Calculated properties

Within r2SCAN+rVV10, I-42m Cu2ZnGeS4(001) on Fd-3m Si(110), fit 3 is found to have a work of separation of 0.797 J/m², a shortest distance across of 2.33 Å and an interface dipole of -0.0657 eV.